Within r2SCAN, Nb15Ba2O32 (R-3) is found to have a S_vib at 50 K of 74 J/(mol K), a S_vib at 100 K of 245 J/(mol K), a S_vib at 200 K of 632 J/(mol K), a S_vib at 298 K of 975 J/(mol K), a S_vib at 600 K of 1715 J/(mol K) and a S_vib at 1000 K of 2313 J/(mol K).